Compound & Symmetry & System & Theory & Remark & Result \\
\hline
cryolite-type sodium hexafluorochromate(III) & - & (001) face & r2SCAN+U & - & surface energy 0.57 J/m^2 \\
Ba3Sn2O7 & I4/mmm & interstitial O & r2SCAN with HSE06 band edges & further charges may be stable & (+/0) level relative to the valence band maximum 0.99 eV; (+/0) level's depth below the conduction band minimum 2.55 eV; (0/2-) level relative to the valence band maximum 2.78 eV; (0/2-) level's depth below the conduction band minimum 0.76 eV \\
orthorhombic hafnium zirconium vanadium nitride Hf₂ZrVN₄ & Pmmm & - & DFT-HSE06 & - & atomic volume 11.2 A^3/atom \\
tetragonal Ga₂TeS₂ & I4₁md & tellurium antisite on the gallium site & r2SCAN+rVV10 with HSE06 band edges & further charges may be stable & number of unpaired spins in charge state +1 0.00; number of unpaired spins in charge state 0 1; number of unpaired spins in charge state -1 0.00; number of unpaired spins in charge state -3 0.00 \\
KMnFeCl6 & P312 & - & r2SCAN+U+rVV10 & - & Cl quadrupolar coupling constant CQ (absolute value) 17.4 MHz; highest-frequency Cl NQR line 9.72 MHz \\
scheelite strontium tungstate & I4₁/a & lithium-on-strontium substitution, in the growth environment that most promotes this defect & r2SCAN with HSE06 band edges & - & formation energy (charge +1, Fermi level at VBM) 1.93 eV; formation energy (charge 0, Fermi level at VBM) 2.66 eV; formation energy (charge -1, Fermi level at VBM) 3.79 eV \\
Zr3Ni3Al2Ga & Amm2 & - & MACE-MPA-0 (machine-learned potential) & without LO-TO splitting & highest optical phonon frequency at Γ 296 cm⁻¹ \\
orthorhombic cadmium zinc iodide CdZn₂I₆ & Fdd2 & - & r2SCAN+rVV10 & - & E_f -0.66 eV per atom \\
orthorhombic manganese indium gallium oxide MnInGaO₄ & Imma & - & r2SCAN+U & - & average electron effective mass 0.26 m0 \\
orthorhombic beryllium silicon nitride & Pna2₁ & - & DFT (LDA) & - & calculated bandgap 4.96 eV \\
trigonal Ba₃Bi₂ intermetallic & P3̄m1 & - & DFT-HSE06 & - & calculated direct gap Eg^dir 0.81 eV; calculated fundamental gap including spin–orbit effects 0.38 eV; calculated smallest same-k valence-to-conduction gap with SOC 0.61 eV \\
orthorhombic sodium bismuth hafnium oxide NaBiHf₂O₆ & Imm2 & - & HSE12 & - & calculated largest energy gap near the Fermi level 4.531 eV; calculated ε(lowest unoccupied) − ε(highest occupied) 4.531 eV \\
tetragonal Ta₄Mo intermetallic & I4/m & - & DFT-r2SCAN & - & elastic stiffness constant C11 310 GPa; elastic stiffness constant C12 163 GPa; elastic stiffness constant C13 164 GPa; elastic stiffness constant C33 316 GPa; elastic stiffness constant C44 68.1 GPa; elastic stiffness constant C66 76.9 GPa \\
triclinic C₆H₂₀Br₂N₂O₂ & P1̄ & - & r2SCAN with spin–orbit coupling & - & r2SCAN gap with SOC 5.47 eV \\
WO3 & P21/c & interstitial Co & r2SCAN with HSE06 band edges & further charges may be stable & zero-phonon transition energy for electron capture by the q = +3 defect 1.78 eV; dFC (electron capture, initial charge state +3) 0.77 eV; mean phonon energy Eph for capture of an electron by the +3 charge state 64 meV; lower limit of the Huang-Rhys parameter for electron capture at q = +3 12.1; emission peak energy for radiative electron capture in charge state +3 1.01 eV \\
monoclinic AgSe₂O₅ & C2/c & - & r2SCAN+rVV10 shifted to the HSE06 gap & - & direct absorption onset at α = 10 μm⁻¹ 1.86 eV; ideal solar cell efficiency for a 0.5 μm thick absorber with direct absorption only 22.5 % \\